Formula & Space group & Case & Theory & Mean-field Curie temperature by the fit to orders in HSE06 [K] & Curie-Weiss temperature by the fit to orders in HSE06 [K] & Magnon bandwidth by the fit to orders in HSE06 [meV] \\
\hline
Cu5FeO4 & P-1 & transition: Curie & HSE06 fit to orders & 1107 & -1222 & 120 \\